Compound & Symmetry & Theory & Remark & Result \\
\hline
TlIrCl6 & R-3 & rev-vdW-DF2 & - & total spin moment 0.00 μB/formula unit \\
CuAgKF6 & C2/c & r2SCAN & - & total magnetization 0.00 μB per formula unit \\
Os5TaTh2O2 & I4/mmm & r2SCAN & - & total spin moment 0.00 μB per formula unit \\
Fe2UCSi & Cmcm & HSE06 & other calculations of this phase find no net moment & magnetic moment 1.95 μB per formula unit \\